Simulation summary

According to r²SCAN, the francium thallium scandium fluoride Fr2TlScF6 in No. 225 has a Fr-site V_zz of 0.00 ×10²¹ V/m², a Tl-site V_zz of 0.00 ×10²¹ V/m², a Sc-site V_zz of 0.00 ×10²¹ V/m², a F-site V_zz of 2.56 ×10²¹ V/m² and a F-site field-gradient asymmetry parameter of 0.00.
According to SevenNet-l3i5 (machine-learned potential), SrAu2Cu in R-3m has a VRH shear modulus G of 20.92 GPa, a Young's modulus E in the Hill approximation of 56.37 GPa, a C11 of 103.6 GPa, a C12 of 53.87 GPa, a C13 of 43.09 GPa and a C33 of 76.44 GPa.
At the r²SCAN level, the rhodium iridium oxide RhIrO4 in No. 65 shows a Bader volume averaged over Rh sites of 11.1 Å³, a Bader volume averaged over Ir sites of 11.6 Å³ and a Bader volume averaged over O sites of 10.1 Å³.
At the r²SCAN+rVV10 with HSE06 band edges level, aluminum at the zinc position (Al(Zn)) in cadmium zinc selenide CdZn3Se4 in No. 115 (2f position, fractional coordinates 0.5, 0.5, 0.26, optimal growth conditions for forming this defect) shows a formation energy at the VBM for charge state +1 of -1.34 eV and a formation energy at the VBM for charge state 0 of 0.75 eV.
At the r²SCAN level, the (1 1 0) surface of L12 Cu3Ag (terminated by a half-occupied layer of Cu, with CuAg beneath) shows a workfunction of 4.5 eV.
According to r²SCAN, Ba3Ir2NbO9 in P63/mmc has a maximum spin moment within an atomic sphere of 0.28 Bohr magnetons.
According to rVV10, zirconium diselenide (ZrSe2) in No. 186 has a min. optical phonon freq. at Γ (imag. as negative) of 18.91 1/cm.
According to HSE06, C4H14Br4N2Sn in No. 14 has a calculated band gap of 3.8 eV.
According to r²SCAN+rVV10 with HSE06 band edges, the bismuth orthosilicate (110)/aluminum antimonide (110) heterojunction has a valence-band edge of the film above that of the substrate of -2.31 eV.
At the r²SCAN with HSE06 band edges level, nitrogen at the oxygen position (N(O)) in clinopyroxene magnesium metagermanate in No. 15 (8f (0.14, 0.43, 0.6), growth conditions giving the lowest defect formation energy) shows a formation energy with the Fermi level at midgap of 2.50 eV.
At the r²SCAN+rVV10 level, the tin bismuth antimonide Sn4BiSb in No. 47 shows a C_abs/V of a small sphere in water (400–700 nm) of 5.2 μm²/μm³ and a C_abs/V of a small sphere in water (700–1350 nm) of 1.4 μm²/μm³.
According to HSE06, RbMgSbCl6 in No. 149 has a calculated band gap of 4.3 eV.
According to r²SCAN, Ho2Te4O11 in No. 15 has a Ho root mean square displacement (1D RMSD) at 298 K of 0.077 Å, a Te root mean square displacement (1D RMSD) at 298 K of 0.080 Å and an O root mean square displacement (1D RMSD) at 298 K of 0.099 Å.
According to r²SCAN, the potassium thorium fluoride K5ThF9 in No. 36 has an effective electron mass in the c direction of 0.58 m₀, an a-axis electron effective mass of 0.63 m₀ and a conduction-band effective mass along b of 0.63 m₀.
At the PBEsol+SOC level, SrAu2Ga2 intermetallic in No. 129 shows a resistivity ρ at 300 K of 35 uOhm cm.
At the r²SCAN+SOC level, CdZnTe2 in P3m1 shows an intrinsic a-axis conductivity normalised by the relaxation time τ at 600 K of 0.00014 ×10¹⁸ per Ω m s, an intrinsic a-axis conductivity normalised by the relaxation time τ at 900 K of 0.0072 ×10¹⁸ per Ω m s, an intrinsic electrical conductivity in the c direction divided by the relaxation time at 600 K of 0.00011 ×10¹⁸ per Ω m s and an intrinsic electrical conductivity in the c direction divided by the relaxation time at 900 K of 0.0055 ×10¹⁸ per Ω m s.